Calculated properties

At the PBEsol level, vacancy-ordered double perovskite Cs$_{2}$HfBr$_{6}$ [Fm$\bar{3}$m] (initial space group I4/m) shows a lowest optical phonon at the zone centre (negative if imaginary) of 29.20 cm⁻¹, a mean electronic relative permittivity of 3.527, a long-wavelength refractive index (mean over directions) of 1.878 and a birefringence (extraordinary less ordinary index) of 0.000. At the HSE06 level, PdNi2Al [P4/mmm] (-1.5% uniaxial strain along [001], other dimensions held) shows a lowest optical phonon at the zone centre (negative if imaginary) of 158.8 cm⁻¹. According to MACE-MPA-0 (machine-learned potential), Zr$_{2}$AsP [R3m] has a lowest optical phonon at the zone centre (negative if imaginary) of 129.7 cm⁻¹. At the PBEsol level, Na$_{2}$GeN$_{2}$ [I4/mmm] ((100) in-plane biaxial strain of +1.5%) shows a lowest optical phonon at the zone centre (negative if imaginary) of 96.83 cm⁻¹. At the r²SCAN level, Ti6Mn3TlSn2 [Cmmm] shows a lowest optical phonon at the zone centre (negative if imaginary) of 70.85 cm⁻¹. According to PBEsol, CaB$_{2}$O$_{3}$F$_{2}$ [P31m] has a lowest optical phonon at the zone centre (negative if imaginary) of 134.1 cm⁻¹, a mean electronic relative permittivity of 2.784, a long-wavelength refractive index (mean over directions) of 1.669 and a birefringence (extraordinary less ordinary index) of -0.016. According to PBEsol, KLiMgTe$_{2}$ [P3m1] has a lowest optical phonon at the zone centre (negative if imaginary) of 55.70 cm⁻¹, a mean electronic relative permittivity of 4.941, a long-wavelength refractive index (mean over directions) of 2.223 and a birefringence (extraordinary less ordinary index) of -0.077. At the HSE06 level, NiPtAg$_{2}$O$_{4}$ [P2/m] (+1.5% uniaxial deformation along [010]) shows a lowest optical phonon at the zone centre (negative if imaginary) of 26.99 cm⁻¹. At the r²SCAN level, TiRu$_{3}$ [Pm$\bar{3}$m] shows a lowest optical phonon at the zone centre (negative if imaginary) of 132.2 cm⁻¹. At the PBEsol level, HfGeO4 [P21212] shows a lowest optical phonon at the zone centre (negative if imaginary) of 102.8 cm⁻¹, a mean electronic relative permittivity of 4.828 and a long-wavelength refractive index (mean over directions) of 2.197. At the HSE06 level, WRuNi2 [I-4m2] shows a lowest optical phonon at the zone centre (negative if imaginary) of 129.2 cm⁻¹. At the r²SCAN+D3(BJ)-ATM level, WSnBaO6 [#149] (using the SrSnWO6 cell parameters) shows a lowest optical phonon at the zone centre (negative if imaginary) of 60.83 cm⁻¹, a mean electronic relative permittivity of 3.952, a long-wavelength refractive index (mean over directions) of 1.988 and a birefringence (extraordinary less ordinary index) of -0.221.